BaY2ZnSe5 (I4/mcm) | HSE06 | unit-cell volume 909.4 Å³ | number of formula units Z 4 | volume per atom 25.26 Å³
beryllium (Be) (P63/mmc, no. 194) | r2SCAN | cell volume 15.83 Å³ | number of atoms in the cell 2
Ge3Sn (P3m1, no. 156) | PET-MAD-S 1.6 (machine-learned potential) | unit cell volume (4 atoms) 104.5 Å³ | volume per atom 26.13 Å³
WMoGe2 (P21, no. 4) | r2SCAN | unit cell volume (8 atoms) 123.0 Å³